r2SCAN+SOC run on Ti2GeO6 in P4_2/mnm, holes in the valence band finished: absolute Seebeck coefficient S(T = 900 K) at doping level N = 1e+18 cm⁻³ = 710 μV/K, absolute Seebeck coefficient S(T = 900 K) at doping level N = 1e+19 cm⁻³ = 512 μV/K, absolute Seebeck coefficient S(T = 900 K) at doping level N = 1e+20 cm⁻³ = 315 μV/K, absolute Seebeck coefficient S(T = 900 K) at doping level N = 1e+21 cm⁻³ = 136 μV/K
HSE06+SOC run on Cu2ZnGeSe2S2 in Pmn2_1, holes in the valence band finished: absolute Seebeck coefficient S(T = 900 K) at doping level N = 1e+18 cm⁻³ = 650 μV/K, absolute Seebeck coefficient S(T = 900 K) at doping level N = 1e+19 cm⁻³ = 454 μV/K, absolute Seebeck coefficient S(T = 900 K) at doping level N = 1e+20 cm⁻³ = 267 μV/K, absolute Seebeck coefficient S(T = 900 K) at doping level N = 1e+21 cm⁻³ = 127 μV/K
r2SCAN+SOC run on beta-stannous fluoride, mobile electrons finished: absolute Seebeck coefficient S(T = 900 K) at doping level N = 1e+18 cm⁻³ = -732 μV/K, absolute Seebeck coefficient S(T = 900 K) at doping level N = 1e+19 cm⁻³ = -534 μV/K, absolute Seebeck coefficient S(T = 900 K) at doping level N = 1e+20 cm⁻³ = -338 μV/K, absolute Seebeck coefficient S(T = 900 K) at doping level N = 1e+21 cm⁻³ = -161 μV/K
r2SCAN+SOC run on TlDyTe2 in R-3m, electrons (remark: The undoped crystal's own electrons and holes change the coefficient by 10 μV/K or more up to 10¹⁸ per cm³ at 600 K and up to 10¹⁹ at 900 K, and the second set's often at heavier doping and lower temperature too. Those values hang on the gap, and on giving electrons and holes the same relaxation time. r2SCAN usually makes a gap too narrow. In the DFT code and without spin-orbit coupling, HSE06 gives these bands a gap of 0.95 eV) finished: absolute Seebeck coefficient S(T = 900 K) at doping level N = 1e+18 cm⁻³ = -42 μV/K, absolute Seebeck coefficient S(T = 900 K) at doping level N = 1e+19 cm⁻³ = -477 μV/K, absolute Seebeck coefficient S(T = 900 K) at doping level N = 1e+20 cm⁻³ = -328 μV/K, absolute Seebeck coefficient S(T = 900 K) at doping level N = 1e+21 cm⁻³ = -135 μV/K
r2SCAN+SOC run on Sr2NbN3 in C2/c, holes in the valence band finished: absolute Seebeck coefficient S(T = 900 K) at doping level N = 1e+18 cm⁻³ = 794 μV/K, absolute Seebeck coefficient S(T = 900 K) at doping level N = 1e+19 cm⁻³ = 596 μV/K, absolute Seebeck coefficient S(T = 900 K) at doping level N = 1e+20 cm⁻³ = 398 μV/K, absolute Seebeck coefficient S(T = 900 K) at doping level N = 1e+21 cm⁻³ = 205 μV/K
r2SCAN+SOC run on B-Nb2O5 in C2/c, holes finished: absolute Seebeck coefficient S(T = 900 K) at doping level N = 1e+18 cm⁻³ = 803 μV/K, absolute Seebeck coefficient S(T = 900 K) at doping level N = 1e+19 cm⁻³ = 605 μV/K, absolute Seebeck coefficient S(T = 900 K) at doping level N = 1e+20 cm⁻³ = 407 μV/K, absolute Seebeck coefficient S(T = 900 K) at doping level N = 1e+21 cm⁻³ = 214 μV/K
HSE06+SOC run on AgInGeS4 in I-4, mobile electrons finished: absolute Seebeck coefficient S(T = 900 K) at doping level N = 1e+18 cm⁻³ = -470 μV/K, absolute Seebeck coefficient S(T = 900 K) at doping level N = 1e+19 cm⁻³ = -276 μV/K, absolute Seebeck coefficient S(T = 900 K) at doping level N = 1e+20 cm⁻³ = -112 μV/K
r2SCAN+SOC run on BaCu2SnS4 (CBTS) in C2, holes in the valence band (remark: The undoped crystal's own electrons and holes change the coefficient by 10 μV/K or more up to 10¹⁸ per cm³ at 900 K, and the second set's often at heavier doping and lower temperature too. Those values hang on the gap, and on giving electrons and holes the same relaxation time. r2SCAN usually makes a gap too narrow. HSE06 gives these bands a gap of 2.13 eV) finished: absolute Seebeck coefficient S(T = 900 K) at doping level N = 1e+18 cm⁻³ = 726 μV/K, absolute Seebeck coefficient S(T = 900 K) at doping level N = 1e+19 cm⁻³ = 590 μV/K, absolute Seebeck coefficient S(T = 900 K) at doping level N = 1e+20 cm⁻³ = 392 μV/K, absolute Seebeck coefficient S(T = 900 K) at doping level N = 1e+21 cm⁻³ = 196 μV/K
HSE06+SOC run on CaIn2As2 in R-3m, holes in the valence band finished: absolute Seebeck coefficient S(T = 900 K) at doping level N = 1e+18 cm⁻³ = 196 μV/K, absolute Seebeck coefficient S(T = 900 K) at doping level N = 1e+19 cm⁻³ = 267 μV/K, absolute Seebeck coefficient S(T = 900 K) at doping level N = 1e+20 cm⁻³ = 111 μV/K
r2SCAN+SOC run on TbCoSi3 in I4mm, mobile electrons (remark: The undoped crystal's own electrons and holes change the coefficient by 10 μV/K or more up to 10²¹ per cm³ at 300 K, up to 10²¹ at 600 K and up to 10²¹ at 900 K, and the second set's often at heavier doping and lower temperature too. Those values, of which some even have their sign reversed, hang on the overlap, and on giving electrons and holes the same relaxation time) finished: absolute Seebeck coefficient S(T = 900 K) at doping level N = 1e+18 cm⁻³ = -1 μV/K, absolute Seebeck coefficient S(T = 900 K) at doping level N = 1e+19 cm⁻³ = -1 μV/K, absolute Seebeck coefficient S(T = 900 K) at doping level N = 1e+20 cm⁻³ = -1 μV/K, absolute Seebeck coefficient S(T = 900 K) at doping level N = 1e+21 cm⁻³ = -3 μV/K
HSE06+SOC run on La3CuSiS7 in P6_3, mobile electrons finished: absolute Seebeck coefficient S(T = 900 K) at doping level N = 1e+18 cm⁻³ = -638 μV/K, absolute Seebeck coefficient S(T = 900 K) at doping level N = 1e+19 cm⁻³ = -440 μV/K, absolute Seebeck coefficient S(T = 900 K) at doping level N = 1e+20 cm⁻³ = -242 μV/K, absolute Seebeck coefficient S(T = 900 K) at doping level N = 1e+21 cm⁻³ = -51 μV/K
r2SCAN+SOC run on HgCdSeS in R3m, electrons (remark: The undoped crystal's own electrons and holes change the coefficient by 10 μV/K or more up to 10¹⁸ per cm³ at 600 K and up to 10¹⁹ at 900 K, and the second set's often at heavier doping and lower temperature too. Those values hang on the gap, and on giving electrons and holes the same relaxation time. r2SCAN usually makes a gap too narrow. HSE06 gives these bands a gap of 0.58 eV) finished: absolute Seebeck coefficient S(T = 900 K) at doping level N = 1e+18 cm⁻³ = -104 μV/K, absolute Seebeck coefficient S(T = 900 K) at doping level N = 1e+19 cm⁻³ = -113 μV/K
r2SCAN+SOC run on BaCa2P2 in P-3m1, holes in the valence band finished: absolute Seebeck coefficient S(T = 900 K) at doping level N = 1e+18 cm⁻³ = 861 μV/K, absolute Seebeck coefficient S(T = 900 K) at doping level N = 1e+19 cm⁻³ = 664 μV/K, absolute Seebeck coefficient S(T = 900 K) at doping level N = 1e+20 cm⁻³ = 465 μV/K, absolute Seebeck coefficient S(T = 900 K) at doping level N = 1e+21 cm⁻³ = 268 μV/K
HSE06+SOC run on CrO3 (chromium trioxide) in Ama2, holes in the valence band finished: absolute Seebeck coefficient S(T = 900 K) at doping level N = 1e+18 cm⁻³ = 839 μV/K, absolute Seebeck coefficient S(T = 900 K) at doping level N = 1e+19 cm⁻³ = 641 μV/K, absolute Seebeck coefficient S(T = 900 K) at doping level N = 1e+20 cm⁻³ = 443 μV/K, absolute Seebeck coefficient S(T = 900 K) at doping level N = 1e+21 cm⁻³ = 246 μV/K
HSE06+SOC run on TiSe3 (titanium triselenide) in P2_1/m, mobile electrons finished: absolute Seebeck coefficient S(T = 900 K) at doping level N = 1e+18 cm⁻³ = -196 μV/K, absolute Seebeck coefficient S(T = 900 K) at doping level N = 1e+19 cm⁻³ = -305 μV/K, absolute Seebeck coefficient S(T = 900 K) at doping level N = 1e+20 cm⁻³ = -322 μV/K, absolute Seebeck coefficient S(T = 900 K) at doping level N = 1e+21 cm⁻³ = -148 μV/K
r2SCAN+SOC run on BaSnSi2O6 in Cmcm, holes in the valence band (remark: The holes are so heavy that they may hop rather than move in bands, which the calculation assumes) finished: absolute Seebeck coefficient S(T = 900 K) at doping level N = 1e+18 cm⁻³ = 830 μV/K, absolute Seebeck coefficient S(T = 900 K) at doping level N = 1e+19 cm⁻³ = 632 μV/K, absolute Seebeck coefficient S(T = 900 K) at doping level N = 1e+20 cm⁻³ = 433 μV/K, absolute Seebeck coefficient S(T = 900 K) at doping level N = 1e+21 cm⁻³ = 231 μV/K
r2SCAN+SOC run on zinc-blende cadmium telluride in F-43m, mobile electrons finished: absolute Seebeck coefficient S(T = 900 K) at doping level N = 1e+18 cm⁻³ = -341 μV/K, absolute Seebeck coefficient S(T = 900 K) at doping level N = 1e+19 cm⁻³ = -164 μV/K
r2SCAN+SOC run on InTe2Se in P21/m, holes (remark: The undoped crystal's own electrons and holes change the coefficient by 10 μV/K or more up to 10²¹ per cm³ at 300 K, up to 10²¹ at 600 K and up to 10²¹ at 900 K, and the second set's often at heavier doping and lower temperature too. Those values, of which some even have their sign reversed, hang on the overlap, and on giving electrons and holes the same relaxation time. r2SCAN can close a real gap) finished: absolute Seebeck coefficient S(T = 900 K) at doping level N = 1e+20 cm⁻³ = -1 μV/K, absolute Seebeck coefficient S(T = 900 K) at doping level N = 1e+21 cm⁻³ = -4 μV/K
HSE06+SOC run on Ba3CaGe2O6 in P-3m1, mobile electrons finished: absolute Seebeck coefficient S(T = 900 K) at doping level N = 1e+18 cm⁻³ = -759 μV/K, absolute Seebeck coefficient S(T = 900 K) at doping level N = 1e+19 cm⁻³ = -561 μV/K, absolute Seebeck coefficient S(T = 900 K) at doping level N = 1e+20 cm⁻³ = -364 μV/K, absolute Seebeck coefficient S(T = 900 K) at doping level N = 1e+21 cm⁻³ = -175 μV/K
HSE06+SOC run on K2MgB4N4H20 in I41/a, electrons finished: absolute Seebeck coefficient S(T = 900 K) at doping level N = 1e+18 cm⁻³ = -637 μV/K, absolute Seebeck coefficient S(T = 900 K) at doping level N = 1e+19 cm⁻³ = -439 μV/K, absolute Seebeck coefficient S(T = 900 K) at doping level N = 1e+20 cm⁻³ = -244 μV/K, absolute Seebeck coefficient S(T = 900 K) at doping level N = 1e+21 cm⁻³ = -64 μV/K
HSE06+SOC run on Zn2BeO3 in Imm2, electrons finished: absolute Seebeck coefficient S(T = 900 K) at doping level N = 1e+18 cm⁻³ = -497 μV/K, absolute Seebeck coefficient S(T = 900 K) at doping level N = 1e+19 cm⁻³ = -301 μV/K, absolute Seebeck coefficient S(T = 900 K) at doping level N = 1e+20 cm⁻³ = -128 μV/K
HSE06+SOC run on Cs2LiNbS4 in P-1, holes in the valence band finished: absolute Seebeck coefficient S(T = 900 K) at doping level N = 1e+18 cm⁻³ = 782 μV/K, absolute Seebeck coefficient S(T = 900 K) at doping level N = 1e+19 cm⁻³ = 584 μV/K, absolute Seebeck coefficient S(T = 900 K) at doping level N = 1e+20 cm⁻³ = 386 μV/K, absolute Seebeck coefficient S(T = 900 K) at doping level N = 1e+21 cm⁻³ = 190 μV/K
HSE06+SOC run on La3SiN4F in Pnma, holes in the valence band finished: absolute Seebeck coefficient S(T = 900 K) at doping level N = 1e+18 cm⁻³ = 730 μV/K, absolute Seebeck coefficient S(T = 900 K) at doping level N = 1e+19 cm⁻³ = 532 μV/K, absolute Seebeck coefficient S(T = 900 K) at doping level N = 1e+20 cm⁻³ = 334 μV/K, absolute Seebeck coefficient S(T = 900 K) at doping level N = 1e+21 cm⁻³ = 134 μV/K
DFT-HSE06 run on PrOBr (praseodymium oxybromide) in P4/nmm, holes in the valence band finished: absolute Seebeck coefficient S(T = 900 K) at doping level N = 1e+18 cm⁻³ = 833 μV/K, absolute Seebeck coefficient S(T = 900 K) at doping level N = 1e+19 cm⁻³ = 635 μV/K, absolute Seebeck coefficient S(T = 900 K) at doping level N = 1e+20 cm⁻³ = 436 μV/K, absolute Seebeck coefficient S(T = 900 K) at doping level N = 1e+21 cm⁻³ = 240 μV/K
r2SCAN+SOC run on WN2 (tungsten dinitride) in Fd-3m, holes in the valence band (remark: The undoped crystal's own electrons and holes change the coefficient by 10 μV/K or more up to 10¹⁸ per cm³ at 900 K, and the second set's often at heavier doping and lower temperature too. Those values hang on the gap, and on giving electrons and holes the same relaxation time. r2SCAN usually makes a gap too narrow. HSE06 gives these bands a gap of 1.36 eV) finished: absolute Seebeck coefficient S(T = 900 K) at doping level N = 1e+18 cm⁻³ = 372 μV/K, absolute Seebeck coefficient S(T = 900 K) at doping level N = 1e+19 cm⁻³ = 522 μV/K, absolute Seebeck coefficient S(T = 900 K) at doping level N = 1e+20 cm⁻³ = 330 μV/K, absolute Seebeck coefficient S(T = 900 K) at doping level N = 1e+21 cm⁻³ = 136 μV/K
r2SCAN+SOC run on Al4As2O9 in Pbam, holes finished: absolute Seebeck coefficient S(T = 900 K) at doping level N = 1e+18 cm⁻³ = 829 μV/K, absolute Seebeck coefficient S(T = 900 K) at doping level N = 1e+19 cm⁻³ = 631 μV/K, absolute Seebeck coefficient S(T = 900 K) at doping level N = 1e+20 cm⁻³ = 432 μV/K, absolute Seebeck coefficient S(T = 900 K) at doping level N = 1e+21 cm⁻³ = 232 μV/K
r2SCAN+SOC run on Cu2CdSnTe4 in I-42m, holes (remark: The undoped crystal's own electrons and holes change the coefficient by 10 μV/K or more up to 10¹⁹ per cm³ at 300 K, up to 10²⁰ at 600 K and up to 10²⁰ at 900 K, and the second set's often at heavier doping and lower temperature too. Those values, of which some even have their sign reversed, hang on the gap, and on giving electrons and holes the same relaxation time. r2SCAN usually makes a gap too narrow. HSE06 gives these bands a gap of 0.51 eV) finished: absolute Seebeck coefficient S(T = 900 K) at doping level N = 1e+18 cm⁻³ = -39 μV/K, absolute Seebeck coefficient S(T = 900 K) at doping level N = 1e+19 cm⁻³ = -16 μV/K, absolute Seebeck coefficient S(T = 900 K) at doping level N = 1e+20 cm⁻³ = 140 μV/K, absolute Seebeck coefficient S(T = 900 K) at doping level N = 1e+21 cm⁻³ = 97 μV/K
DFT-HSE06 run on Ba2PrSbO6 in R-3, holes in the valence band finished: absolute Seebeck coefficient S(T = 900 K) at doping level N = 1e+18 cm⁻³ = 880 μV/K, absolute Seebeck coefficient S(T = 900 K) at doping level N = 1e+19 cm⁻³ = 682 μV/K, absolute Seebeck coefficient S(T = 900 K) at doping level N = 1e+20 cm⁻³ = 483 μV/K, absolute Seebeck coefficient S(T = 900 K) at doping level N = 1e+21 cm⁻³ = 286 μV/K
HSE06+SOC run on Ba4SbPO in I4mm, holes finished: absolute Seebeck coefficient S(T = 900 K) at doping level N = 1e+18 cm⁻³ = 564 μV/K, absolute Seebeck coefficient S(T = 900 K) at doping level N = 1e+19 cm⁻³ = 374 μV/K, absolute Seebeck coefficient S(T = 900 K) at doping level N = 1e+20 cm⁻³ = 198 μV/K, absolute Seebeck coefficient S(T = 900 K) at doping level N = 1e+21 cm⁻³ = 95 μV/K
HSE06+SOC run on Sr3Ta2O8 in R-3m, mobile electrons finished: absolute Seebeck coefficient S(T = 900 K) at doping level N = 1e+18 cm⁻³ = -529 μV/K, absolute Seebeck coefficient S(T = 900 K) at doping level N = 1e+19 cm⁻³ = -332 μV/K, absolute Seebeck coefficient S(T = 900 K) at doping level N = 1e+20 cm⁻³ = -151 μV/K
HSE06+SOC run on AgCd2AlTe4 in I-42m, holes finished: absolute Seebeck coefficient S(T = 900 K) at doping level N = 1e+18 cm⁻³ = 641 μV/K, absolute Seebeck coefficient S(T = 900 K) at doping level N = 1e+19 cm⁻³ = 443 μV/K, absolute Seebeck coefficient S(T = 900 K) at doping level N = 1e+20 cm⁻³ = 252 μV/K, absolute Seebeck coefficient S(T = 900 K) at doping level N = 1e+21 cm⁻³ = 97 μV/K
HSE06+SOC run on Sr2SiS4 in P21/m, electrons finished: absolute Seebeck coefficient S(T = 900 K) at doping level N = 1e+18 cm⁻³ = -634 μV/K, absolute Seebeck coefficient S(T = 900 K) at doping level N = 1e+19 cm⁻³ = -437 μV/K, absolute Seebeck coefficient S(T = 900 K) at doping level N = 1e+20 cm⁻³ = -246 μV/K, absolute Seebeck coefficient S(T = 900 K) at doping level N = 1e+21 cm⁻³ = -98 μV/K